Computed values

[r²SCAN + spin-orbit coupling] BeCdSi₂P₄ (#82): carrier concentration n = p in the undoped material at 900 K = 7e+15 per cm³